When a neutral aluminum-on-gallium antisite defect (site 1 of 2) in Ga4Al3As7 (space group P1) (42-atom simulation cell, with respect to the elemental phases) is calculated with rev-vdW-DF2 (remark: doubtful: it includes the strain energy of another functional's geometry), the energy of formation is -0.5 eV. We ran DFT-r2SCAN on a neutral yttrium-site vacancy in YB2C2 (space group P4/mbm) (40-atom simulation cell, with respect to the elemental phases) and found that its energy of formation is 3.2 eV. When a neutral vanadium-site vacancy in orthorhombic LiCuVO4 (under vanadium-rich conditions) is calculated with DFT-r2SCAN, the energy of formation is 11.5 eV. When a neutral iodine-site vacancy in CaMgBiI (space group P3m1) (under iodine-rich conditions) is calculated with r2SCAN+rVV10, the energy of formation is 3.7 eV. We ran DFT-PBEsol on a neutral aluminum-on-indium antisite defect (13-fold site) in In2Al (space group Fddd) (In-rich limit, 36-atom supercell) and found that its energy of formation is 0.1 eV. We ran DFT-r2SCAN on a neutral oxygen-site vacancy in α-GaPO4 (space group P3121) (O-rich chemical potential, lattice site 6c, frac. coords. [0.09, 0.68, 0.27]) and found that its energy of formation is 4.2 eV. We ran r2SCANh on a neutral tellurium-site vacancy in Tb2PbTe (space group I41/amd) (under tellurium-rich conditions) and found that its energy of formation is 4.6 eV. We ran DFT-r2SCAN on a neutral titanium-site vacancy in BaTi2O5 (space group C2) (under titanium-rich conditions) and found that its energy of formation is 12.5 eV. We ran DFT-HSE06 on a neutral carbon-site vacancy in Mn4AuC2As (space group P-6m2) (32-atom simulation cell, with respect to the elemental phases) (remark: doubtful: it includes the strain energy of another functional's geometry) and found that its energy of formation is -0.6 eV. When a neutral lithium-site vacancy in K2Li2PbO4 (space group C2/m) (27-atom simulation cell, with respect to the elemental phases) is calculated with AM05 (remark: doubtful: it includes the strain energy of another functional's geometry), the energy of formation is 4.1 eV. We ran MS-B86bl on a neutral N interstitial in Ag2Al5 (space group I4/mmm) (35-atom cell, Ag-rich) (remark: doubtful: it includes the strain energy of another functional's geometry) and found that its energy of formation is -0.5 eV. When a neutral Pb-on-Te antisite (site 4 of 7) in Pb3CdSn3Te7 (space group P1) (28-atom cell, from the pure elements) is calculated with DFT-HSE06 (remark: doubtful: it includes the strain energy of another functional's geometry), the energy of formation is 2.1 eV.